r²SCAN+rVV10 run on SrMnGe [P4/nmm], at 600 K finished: cubic forces at classical thermal displacements percent of harmonic = 26, four phonon percent of heat carrying phonons scattering = 14, tunnelling percent of conductivity = 4
r2SCAN run on Mg₂HgF₆ [P-31m, trigonal], (10-12) face finished: surface energy = 0.69 J/m²
r²SCAN+rVV10 run on Dy(10-10) on InVO₄(011) (remark: this method failed a lab check: work of separation) finished: work of separation = 4.09 J/m²
r²SCAN+rVV10 run on La₆ZnSe₅ [C2/m, monoclinic] finished: interband ε2 (3 eV) = 4.4, interband ε2 (5 eV) = 7.0
r²SCAN+rVV10 run on Sr₃Cu₁₁ [Immm, orthorhombic] finished: shear modulus = 32 GPa, Young's modulus = 84 GPa
r²SCAN+rVV10 run on Rb3TcCl7 [Cm] finished: volume = 30.6 Å³ per atom
r2SCAN run on Cr₂Rh₃ [I4/mmm, tetragonal] finished: density of states within about 0.2 eV of the Fermi level = 0.752 states/eV per atom, spin polarisation near the Fermi level = 46.99 %, largest spin moment on one atom = 2.485 μB
r2SCAN run on Zr₆Nb₂O₁₇ [C2, monoclinic] finished: mean Bader charge (Zr) = 2.69 e, mean Bader charge (Nb) = 2.88 e, mean Bader charge (O) = -1.29 e